* Ta2Be3Zn(11-20) (R-3m, No. 166): r2SCAN+rVV10 γ_surf 2.97 J/m^2
* V6B3C (Amm2, No. 38), fixed Mo6B3C cell: r2SCAN meta-GGA softest optical mode frequency at q = 0 (negative if unstable) 189.6 cm-1
* Hf2PdSi2 (P4/mbm): r2SCAN meta-GGA N_5d(E_F) of Hf in states/(eV·Hf atom) 0.60, N_4d(E_F) of Pd in states/(eV·Pd atom) 0.23, N_3p(E_F) of Si in states/(eV·Si atom) 0.089
* NbFeSb (F-43m): r2SCAN with spin–orbit coupling (remark: The undoped crystal's own electrons and holes change the coefficient by 10 μV/K or more up to 10¹⁸ per cm³ at 600 K and up to 10¹⁹ at 900 K, and the second set's often at heavier doping and lower temperature too. Those values, of which some even have their sign reversed, hang on the gap, and on giving electrons and holes the same relaxation time. HSE06 gives these bands a gap of 1.25 eV) intrinsic charge-carrier density (n_i, 600 K) 1.3e+17 cm^-3, intrinsic charge-carrier density (n_i, 900 K) 2.8e+18 cm^-3
* MnSnNi6 (P4/mmm), 2 + 2 superlattice: DFT (PBEsol) magnetization M 0.58 μ_B/atom
* SrAgO2 (C2/m, No. 12), at a temperature of 300 K: r2SCAN meta-GGA third-order force as a percentage of the second-order force for classical thermal displacements 21, % of heat-carrying phonon scattering from 4ph processes 8, coherence contribution to lattice thermal conductivity in percent 4
* CaCdS2 (R-3m): r2SCAN+rVV10 magnetization M 0.00 μ_B/atom
* In3AlAs4 (P-4m2, No. 115), neutral vacancy on the As sublattice (next to 2 Al and 2 In), 32-atom simulation cell: r2SCAN meta-GGA mean outward relaxation of the nearest neighbours around the defect -0.149 angstrom, maximum host-atom displacement 0.504 angstrom